Calculated properties

At the GFN1-xTB (tight binding) level, AlIn3N4 (space group P3m1, #156) shows a unit cell volume of 129.0 Å³, a number of formula units Z of 1 and a volume per atom of 16.12 Å³.

At the r²SCAN level, CuCo2Hf2 (space group P4/mbm, #127) shows a unit cell volume (Z = 2) of 149.7 Å³.

According to LDA, wurtzite CdTe (space group P63mc) has a unit cell volume (4 atoms) of 134.3 Å³.

According to PET-OMat-S (machine-learned potential), CrPt2 (space group Immm) (remark: not the ground state) has a unit cell volume of 86.88 Å³, a number of atoms in the cell of 6 and a volume per atom of 14.48 Å³.

At the r²SCAN level, LuPo (space group P63/mmc, #194) shows a unit cell volume (Z = 2) of 121.0 Å³.

According to vdW-DF3-opt2, Sn3Sb4 (space group R-3m, #166) has a unit cell volume (hexagonal axes, Z = 3) of 627.9 Å³.

According to PBE, AlCo3B (space group Pm-3m, #221) has a unit cell volume of 53.34 Å³, a number of formula units Z of 1 and a volume per atom of 10.67 Å³.

At the r²SCAN level, NbPu3U2N6 (space group C2/m, #12) shows a unit cell volume (24 atoms) of 339.4 Å³ and a volume per atom of 14.14 Å³.

At the SevenNet-0 (machine-learned potential) level, ordered LaFeSi0.5Ge1.5 (space group Pm, #6) shows a unit cell volume of 153.8 Å³ and a number of atoms in the cell of 8.

At the MACE-MPA-0 (machine-learned potential) level, ThAl2Pt (space group Cmcm) shows a unit cell volume of 323.5 Å³ and a number of atoms in the cell of 16.

At the PET-OMat-S (machine-learned potential) level, NbVTa2O10 (space group Amm2, #38) shows a unit cell volume (Z = 2) of 474.9 Å³ and a volume per atom of 16.96 Å³.

At the r²SCAN level, SnRu3Sc2 (space group P-3m1, #164) shows a unit cell volume of 97.39 Å³ and a number of formula units Z of 1.

At the MACE-MPA-0 (machine-learned potential) level, AuBiF6 (space group Fm-3m, #225) shows a unit cell volume of 679.3 Å³ and a number of atoms in the cell of 32.

According to EAM (force field), NiCo3Cu4 (space group P4/mmm, #123) has a unit cell volume of 91.22 Å³ and a number of atoms in the cell of 8.

At the MS-PBEl level, Ru3Ti (space group Pm-3m, #221) shows a unit cell volume of 56.03 Å³, a number of formula units Z of 1 and a volume per atom of 14.01 Å³.

According to SevenNet-l3i5 (machine-learned potential), Nb3TaAg4O12 (space group Im-3m, #229) has a unit cell volume of 518.1 Å³ and a number of formula units Z of 2.

At the r2SCAN+rVV10 level, Ag3SbI6 (space group R3, #146) shows a unit cell volume (hexagonal axes) of 1117 Å³ and a number of formula units Z of 3.

According to PET-OMat-S+D3(BJ) (machine-learned potential), CH6N3O4Re (space group P-1, #2) has a unit cell volume (Z = 2) of 307.7 Å³.

At the r²SCAN level, Ba2PF (space group Pnma, #62) shows a unit cell volume of 501.4 Å³ and a number of formula units Z of 4.

At the SevenNet-0 (machine-learned potential) level, NiAs-type VS shows a unit cell volume (Z = 2) of 53.17 Å³.

At the r²SCAN level, CuBaGe (space group C2/m, #12) shows a unit cell volume of 318.5 Å³ and a number of formula units Z of 4.

At the PET-OMAD-S (machine-learned potential) level, wurtzite CuI shows a unit cell volume (4 atoms) of 105.7 Å³ and a volume per atom of 26.42 Å³.

According to r²SCAN, Sr3Rh2Sn2 (space group Pbcm) has a unit cell volume of 759.9 Å³ and a number of atoms in the cell of 28.

According to PET-OMAD-S (machine-learned potential), ordered ZnGe0.5Si0.5N2 (space group P21, #4) has a unit cell volume of 172.5 Å³ and a number of atoms in the cell of 16.

According to r²SCAN, ScRh4In3 (space group C2/m) has a unit cell volume (16 atoms) of 262.3 Å³.

At the HSE06 level, ordered Mg0.5Zn0.5Sr (space group Fm-3m, #225) shows a unit cell volume of 544.8 Å³ and a number of atoms in the cell of 16.

At the r²SCAN level, Ca2As (space group I4/mmm) shows a unit cell volume (Z = 4) of 327.3 Å³.

According to HSE06, ZnMgSi2N4 (space group Pc, #7) has a unit cell volume of 166.9 Å³, a number of formula units Z of 2 and a volume per atom of 10.43 Å³.

According to HSE06, WNbVC3 (space group I4mm, #107) has a unit cell volume (12 atoms) of 121.3 Å³.

At the PBE level, Ge3Si3N8 (space group P-6) shows a unit cell volume of 165.0 Å³, a number of formula units Z of 1 and a volume per atom of 11.79 Å³.

According to PBE+D3(BJ), KAgBr2 (space group P-3m1) has a unit cell volume of 114.5 Å³, a number of formula units Z of 1 and a volume per atom of 28.63 Å³.

At the PBEsol+D3 level, CdZnF4 (space group Cmmm) shows a unit cell volume of 159.0 Å³, a number of formula units Z of 2 and a volume per atom of 13.25 Å³.